Computed values

Crystal; Case; Method; Wave-like tunneling fraction of the lattice thermal conductivity at room temperature from the Boltzmann transport equation in r2SCAN with the mass of one element altered [%]; Four-phonon contribution to the total scattering rate of heat-carrying phonons at room temperature with one element's mass modified (BTE, r2SCAN) [%]; Λ50 at room temperature (phonon BTE, r2SCAN, mass of one element changed) [nm]; r2SCAN phonon thermal conductivity in the a direction at room temperature from Boltzmann transport theory with one element's mass artificially altered [W/m-K]; κl,b (300 K, BTE, r2SCAN, mass substitution on one element) [W/m-K]; Lattice thermal conductivity along the c axis at room temperature (BTE, r2SCAN, one element's mass modified) [W/m-K]
chalcopyrite MgSiAs₂; temperature: 300, mass of: Si, mass: 118.7; Boltzmann equation in r2SCAN, with Si's mass set to 118.7; 0.85; 7.5; 160.0; 14.53; 14.53; 15.87